r2SCAN gives Ge1 Ir1 Pr1 [P4/nmm] (remark: 4f moments left out) a magnetic moment per atom of 0.00 μB/atom.
r2SCAN predicts that Ge1 K2 Se4 Zn1 [I-42m] has a magnetic moment per atom of 0.00 μB/atom.
r2SCAN+U+rVV10 gives Cl8 Fe2 Na1 [C2/m] a magnetic moment per atom of 0.00 μB/atom.
r2SCAN gives Ba2 O9 V3 [P21] a magnetic moment per atom of 0.00 μB/atom.